compound, symmetry, theory, result
monoclinic Sn4Ni3Co3S4, Cm, PET-OMat-S (machine-learned potential), volume of the conventional unit cell (Z = 2) 452.2 Å³; volume per atom 16.15 Å³
SrZrPt4, F-43m, PBEsol, unit cell volume (Z = 4) 436.1 Å³
hexagonal PdPtSi, P-62m, SevenNet-l3i5 (machine-learned potential), unit cell volume 132.7 Å³; number of formula units Z 3
hexagonal AlPtPd, P63/mmc, r²SCAN, cell volume 87.06 Å³; number of atoms in the cell 6
rhombohedral Zn5N3, R-3m, r²SCAN, unit-cell volume (hexagonal axes) 629.8 Å³; number of atoms in the cell 48
tetragonal AlAg2BS4, I-4, PBEsol, volume of the conventional unit cell 290.1 Å³; number of atoms in the cell 16
defect chalcopyrite HgGa2S4, I-4, r2SCAN+rVV10, cell volume V (14 atoms) 313.3 Å³; volume per atom 22.38 Å³
cubic Zn4Te3Se, Pm-3m, PBEsol, cell volume 173.5 Å³; number of formula units Z 1; volume per atom 21.68 Å³